r2SCAN+rVV10 gives Cr3SiTa2 (P63/mmc, No. 194) a volume of the conventional unit cell (Z = 2) of 161.8 Å³.
DFT (LDA) predicts that beta-Cu3Sb has a conventional cell volume (Z = 4) of 224.2 Å³.
DFT-PBE predicts that CuSn4 (Ccce, No. 68) has a cell volume of 490.1 Å³ and a number of formula units Z of 4.
r2SCAN+U gives BrCo2H3O3 (C2/m, No. 12) a volume of the unit cell of 413.6 Å³, a number of formula units Z of 4 and a volume per atom of 11.49 Å³.
MACE-MPA-0 (machine-learned potential) gives CuF8Fe2Sr (Cmmm, No. 65) a unit cell volume of 352.1 Å³ and a number of formula units Z of 2.
DFT (r2SCAN) gives InTaN (P3m1) a volume of the conventional unit cell (6 atoms) of 94.26 Å³ and a volume per atom of 15.71 Å³.
PET-MAD (a learned potential that was trained on r2SCAN), at its own relaxed structure and not DFT's predicts that hexagonal O10P4 has a unit cell volume (hexagonal axes) of 1278 Å³ and a number of atoms in the cell of 84.
DFT (r2SCAN) predicts that Ba2CaPtSr (P4/mmm, No. 123) has a unit cell volume of 230.2 Å³ and a number of formula units Z of 1.